First-principles data

* La₂Pd₃Si (space group Pmm2, #25): r2SCAN meta-GGA width of the energy range where the principal components of Re ε differ in sign 0.00 eV, mean imaginary part of the interband dielectric function from 800 to 2500 nm 36
* Cu₃Si (space group Pmm2, #25): r2SCAN meta-GGA width of the energy range where the principal components of Re ε differ in sign 0.00 eV, mean imaginary part of the interband dielectric function from 800 to 2500 nm 25
* MgAg₆Sn₂ (space group P4₂/mnm, #136): r2SCAN meta-GGA width of the energy range where the principal components of Re ε differ in sign 0.00 eV, mean imaginary part of the interband dielectric function from 800 to 2500 nm 51
* MgZr6Rh5 (space group Immm): r2SCAN meta-GGA width of the energy range where the principal components of Re ε differ in sign 0.00 eV, mean imaginary part of the interband dielectric function from 800 to 2500 nm 51